Simulation summary

With r²SCAN, we obtain for SnVO4 (Cmmm) a cell volume V (12 atoms) of 131.1 Å³.

Calculations on AlKTe2 (C2) with GGA-PBEsol yield a cell volume V of 660.9 Å³ and a number of atoms in the cell of 16.

Calculations on CaF2-type Al2Pt with r²SCAN yield a cell volume V of 205.3 Å³ and a number of atoms in the cell of 12.

With LDA, we obtain for antifluorite Li2O a cell volume V (Z = 4) of 90.57 Å³.